{"formula": "TbZn (110) grown on AlGa3N4 (010) [wurtzite (11-20)]", "xc": "r2SCAN+rVV10", "shortest film–substrate distance [Å]": 2.17, "interfacial dipole shift [eV]": -0.74}
{"formula": "NaTlZrBr6", "sg": "P-31c", "xc": "r2SCAN+rVV10", "E_above_hull [meV/atom]": 37, "E_coh [eV/atom]": 3.53, "density [g/cm³]": 4.34, "formation energy E_f calculated with spin–orbit coupling (SOC) [eV/atom]": -1.466}
{"formula": "Mg2TiRh4Ga", "sg": "P4/mmm", "xc": "DFT-r2SCAN", "plasma frequency [eV]": 4.15, "root-mean-square Fermi velocity [×10⁵ m/s]": 6.23, "ρ·λ [×10⁻¹⁶ Ω m²]": 19.6, "plasma frequency along the direction where it is lowest [eV]": 3.95, "highest plasma frequency ω_p in any direction [eV]": 4.52, "resistivity–mean free path product along the best axis [×10⁻¹⁶ Ω m²]": 17.2}
{"formula": "BeCN2", "sg": "I-42d", "case": "substitutional Al on the Be site", "xc": "r2SCAN with HSE06 band edges", "(+/−) charge transition level above the VBM [eV]": 3.71, "(+/−) charge transition level below the CBM [eV]": 2.10, "(−/3−) charge transition level above the VBM [eV]": 4.97, "(−/3−) charge transition level below the CBM [eV]": 0.84}